Calculated properties

crystal  space group  theory  remark  result
Mo₂SiO₇  P1  r2SCAN+rVV10  the magnetic order is undecided  largest atomic moment 0.54 μB; magnetisation 0.04 T; size of the spin polarisation at Fermi level 43 %; lead of parallel spins over the best other order 0.0 meV per magnetic atom
Mn₂FeTaO₆  R3  r2SCAN+U  -  largest atomic moment 4.18 μB; magnetisation 0.00 T; lead of parallel spins over the best other order -64 meV per magnetic atom
Co₃Al₃Si  R-3m  r²SCAN  -  largest atomic moment 0.51 μB; magnetisation 0.19 T; size of the spin polarisation at Fermi level 20 %; lead of parallel spins over the best other order 12 meV per magnetic atom
Tl₂V₃O₇  Cm  r2SCAN+U  the magnetic order is undecided  largest atomic moment 0.70 μB; magnetisation 0.00 T
Cu₄CrTiO₆  Cm  r2SCAN+U  the magnetic order is undecided  largest atomic moment 2.39 μB; magnetisation 0.17 T; lead of parallel spins over the best other order -33 meV per magnetic atom
SbS₇F₄₈  Im-3m  rev-vdW-DF2  the magnetic order is undecided  largest atomic moment 0.13 μB; magnetisation 0.01 T; size of the spin polarisation at Fermi level 57 %
Cu₂SiO₃(SeO₃)  P-1  r2SCAN+rVV10  -  largest atomic moment 0.60 μB; magnetisation 0.00 T; lead of parallel spins over the best other order -47 meV per magnetic atom
Ti₂Ni₃Zn  P-3m1  r²SCAN  the magnetic order is undecided  largest atomic moment 0.17 μB; magnetisation 0.00 T; size of the spin polarisation at Fermi level 0.00 %; lead of parallel spins over the best other order 0.0 meV per magnetic atom
BaCoN  P6₃/mmc  r²SCAN  the magnetic order is undecided  largest atomic moment 1.73 μB; magnetisation 0.37 T; size of the spin polarisation at Fermi level 66 %; lead of parallel spins over the best other order 2.5 meV per magnetic atom
GdFeCo  Imma  r²SCAN  -  largest atomic moment 7.45 μB; magnetisation 0.96 T; size of the spin polarisation at Fermi level 54 %; lead of parallel spins over the best other order -168 meV per magnetic atom
TaFe₂As₃  Amm2  r2SCAN+rVV10  -  largest atomic moment 2.42 μB; magnetisation 0.00 T; size of the spin polarisation at Fermi level 0.00 %; lead of parallel spins over the best other order -72 meV per magnetic atom
SnVO₂  R-3m  r²SCAN  the magnetic order is undecided  largest atomic moment 1.50 μB; magnetisation 0.00 T; size of the spin polarisation at Fermi level 0.00 %; lead of parallel spins over the best other order -2 meV per magnetic atom